Computed values

PdP₂O₆ (Pmna, orthorhombic), electrons in the conduction band / HSE06 with spin–orbit coupling (remark: The electrons are so heavy that they may hop rather than move in bands, which the calculation assumes) / maximum S²σ/τ at 300 K: 10 ×10¹⁰ W/(m K² s) / maximum S²σ/τ at 600 K: 13 ×10¹⁰ W/(m K² s) / maximum S²σ/τ at 900 K: 11 ×10¹⁰ W/(m K² s)
ilmenite sodium antimonate (R3̄, rhombohedral), electrons in the conduction band / HSE06 with spin–orbit coupling / maximum S²σ/τ at 300 K: 2.7 ×10¹⁰ W/(m K² s) / maximum S²σ/τ at 600 K: 7.5 ×10¹⁰ W/(m K² s) / maximum S²σ/τ at 900 K: 13 ×10¹⁰ W/(m K² s)
Zr₃O₃N₂ (Cm, monoclinic), hole carriers / r²SCAN with spin–orbit coupling / maximum S²σ/τ at 300 K: 22 ×10¹⁰ W/(m K² s) / maximum S²σ/τ at 600 K: 28 ×10¹⁰ W/(m K² s) / maximum S²σ/τ at 900 K: 28 ×10¹⁰ W/(m K² s)
Bi6O8S (R-3), electrons / r²SCAN with spin–orbit coupling / maximum S²σ/τ at 300 K: 9.1 ×10¹⁰ W/(m K² s) / maximum S²σ/τ at 600 K: 21 ×10¹⁰ W/(m K² s) / maximum S²σ/τ at 900 K: 29 ×10¹⁰ W/(m K² s)
Na₂ZnS₂ (Ibam, orthorhombic), electrons in the conduction band / HSE06 with spin–orbit coupling / maximum S²σ/τ at 300 K: 2.1 ×10¹⁰ W/(m K² s) / maximum S²σ/τ at 600 K: 5.8 ×10¹⁰ W/(m K² s) / maximum S²σ/τ at 900 K: 10 ×10¹⁰ W/(m K² s)
KSn₂(PO₄)₃ (R3̄, rhombohedral), electrons in the conduction band / HSE06 with spin–orbit coupling / maximum S²σ/τ at 300 K: 3.0 ×10¹⁰ W/(m K² s) / maximum S²σ/τ at 600 K: 8.2 ×10¹⁰ W/(m K² s) / maximum S²σ/τ at 900 K: 15 ×10¹⁰ W/(m K² s)
AgAsTeO₆ (P3̄1c, trigonal), electrons in the conduction band / HSE06 with spin–orbit coupling / maximum S²σ/τ at 300 K: 2.6 ×10¹⁰ W/(m K² s) / maximum S²σ/τ at 600 K: 7.2 ×10¹⁰ W/(m K² s) / maximum S²σ/τ at 900 K: 13 ×10¹⁰ W/(m K² s)
SrTi₂O₅ (C2, monoclinic), electrons in the conduction band / HSE06 with spin–orbit coupling / maximum S²σ/τ at 300 K: 4.7 ×10¹⁰ W/(m K² s) / maximum S²σ/τ at 600 K: 12 ×10¹⁰ W/(m K² s) / maximum S²σ/τ at 900 K: 19 ×10¹⁰ W/(m K² s)
HfTi₂O₆ (C2/m, monoclinic), hole carriers / r²SCAN with spin–orbit coupling / maximum S²σ/τ at 300 K: 33 ×10¹⁰ W/(m K² s) / maximum S²σ/τ at 600 K: 56 ×10¹⁰ W/(m K² s) / maximum S²σ/τ at 900 K: 65 ×10¹⁰ W/(m K² s)
Ca₄MgAl₂Si₃O₁₄ (P1, triclinic), hole carriers / r²SCAN with spin–orbit coupling (remark: The holes are so heavy that they may hop rather than move in bands, which the calculation assumes) / maximum S²σ/τ at 300 K: 7.8 ×10¹⁰ W/(m K² s) / maximum S²σ/τ at 600 K: 8.7 ×10¹⁰ W/(m K² s) / maximum S²σ/τ at 900 K: 8.9 ×10¹⁰ W/(m K² s)
L12 HoAl₃, hole carriers / r²SCAN with spin–orbit coupling (remark: The undoped crystal's own electrons and holes change the coefficient by 10 μV/K or more up to 10²¹ per cm³ at 300 K, up to 10²¹ at 600 K and up to 10²¹ at 900 K, and the second set's often at heavier doping and lower temperature too. Those values, of which some even have their sign reversed, hang on the overlap, and on giving electrons and holes the same relaxation time. r2SCAN can close a real gap. In the DFT code and without spin-orbit coupling, HSE06 gives these bands no gap) / maximum S²σ/τ at 300 K: 0.0028 ×10¹⁰ W/(m K² s)
lithium aluminum selenide (Pna2₁, orthorhombic), electrons in the conduction band / r²SCAN with spin–orbit coupling / maximum S²σ/τ at 300 K: 20 ×10¹⁰ W/(m K² s) / maximum S²σ/τ at 600 K: 42 ×10¹⁰ W/(m K² s) / maximum S²σ/τ at 900 K: 57 ×10¹⁰ W/(m K² s)
AuAlTe (C2/m, monoclinic), hole carriers / r²SCAN with spin–orbit coupling (remark: The undoped crystal's own electrons and holes change the coefficient by 10 μV/K or more up to 10²⁰ per cm³ at 300 K, up to 10²⁰ at 600 K and up to 10²⁰ at 900 K, and the second set's often at heavier doping and lower temperature too. Those values, of which some even have their sign reversed, hang on the overlap, and on giving electrons and holes the same relaxation time. r2SCAN can close a real gap. HSE06 gives these bands no gap) / maximum S²σ/τ at 300 K: 3.6 ×10¹⁰ W/(m K² s) / maximum S²σ/τ at 600 K: 12 ×10¹⁰ W/(m K² s) / maximum S²σ/τ at 900 K: 20 ×10¹⁰ W/(m K² s)
BaLaAgSeS₂ (Cmcm, orthorhombic), electrons in the conduction band / HSE06 with spin–orbit coupling / maximum S²σ/τ at 300 K: 4.3 ×10¹⁰ W/(m K² s) / maximum S²σ/τ at 600 K: 12 ×10¹⁰ W/(m K² s) / maximum S²σ/τ at 900 K: 21 ×10¹⁰ W/(m K² s)
BaGeSi₃O₉ (P6̄c2, hexagonal), electrons in the conduction band / r²SCAN with spin–orbit coupling / (PF/τ)_max (900 K, abs(S) ≥ 100 μV/K): 16 ×10¹⁰ W/(m K² s)
K3LiP2O7 (C2221), holes / r²SCAN with spin–orbit coupling (remark: The holes are so heavy that they may hop rather than move in bands, which the calculation assumes) / maximum S²σ/τ at 300 K: 5.7 ×10¹⁰ W/(m K² s) / maximum S²σ/τ at 600 K: 5.4 ×10¹⁰ W/(m K² s) / maximum S²σ/τ at 900 K: 4.6 ×10¹⁰ W/(m K² s)